DFT results

crystal; space group; method; result
DyGa; Cmcm; r2SCAN meta-GGA; "ω_p 3.24 eV; Fermi velocity v_F (rms) 4.17 ×10⁵ m/s; electrical resistivity times electron MFP 20.6 ×10⁻¹⁶ Ω m²; smallest principal plasma frequency 2.62 eV; maximum plasma frequency 3.82 eV; resistivity–mean free path product along the best axis 14.8 ×10⁻¹⁶ Ω m²"
ScZr5Cu6; Immm; r2SCAN meta-GGA; "saturation magnetization 0.21 T; spin polarization P at the Fermi energy 14 %"
La6Sb3P2Te; C2/m; r2SCAN+rVV10; "mean Bader charge on lanthanum atoms 1.62 e; mean Bader charge on antimony atoms -1.60 e; mean Bader charge on phosphorus atoms -1.80 e; mean Bader charge on tellurium atoms -1.32 e"
Th3UC4; P4/mmm; r2SCAN+rVV10; "density ρ 11.14 g/cc; E_coh per atom 7.35 eV atom⁻¹; DOS at the Fermi level 0.546 per eV per atom"